When RhSbS [P213] is calculated with QSGW with the vertex, the bandgap Eg (QSGW + vertex) is 1.38 eV and the smallest direct gap in vertex-corrected quasiparticle self-consistent GW is 1.71 eV.

We ran HSE06 on the zirconium nickel platinum arsenide Zr3Ni2Pt2As4 [Pm] and found that its calculated band gap Eg is 0.00 eV.

We ran HSE06 + spin-orbit coupling on the interface of Al0.5625In0.4375As with AlSb0.5As0.5 grown on InP(001) and found that its band offset CBM(AlAs0.5Sb0.5) − CBM(In0.4375Al0.5625As) is 0.316 eV, its band offset VBM(In0.4375Al0.5625As) − VBM(AlAs0.5Sb0.5) is -0.278 eV, its calculated band gap Eg of Al0.5625In0.4375As is 1.528 eV and its calculated band gap Eg of AlSb0.5As0.5 is 1.566 eV.

We ran r2SCAN shifted to the HSE06 gap on GeTe2O6 [P21/c] and found that its real part of the refractive index for E ∥ b at 589 nm is 1.93, its n (λ = 589 nm, E nearly ⊥ ab) is 1.94 and its refractive index at 589 nm in a direction 3° from the a axis is 2.00.

When BaSb2As [C2/m] is calculated with r2SCAN+rVV10, the formation energy from the elements is -0.68 eV/atom.

When the Ac-Ag-Cd compound AcAg4Cd2 [I4/mmm] is calculated with r2SCAN, the N(EF) including spin-orbit coupling is 0.47 per eV per atom.

When the copper nickel sulfide Cu3Ni3S8 [R-3m] is calculated with r2SCAN + spin-orbit coupling, the mL(Ni) with spins along the a direction is 0.022 μ_B.

When the (100) surface of Sr3Pd4Bi4 [Immm] (ending in Sr3Pd4Bi4 over Sr3Pd4Bi4) is calculated with r2SCAN+rVV10, the direction-averaged surface stress (tensile positive) is 0.5 N/m.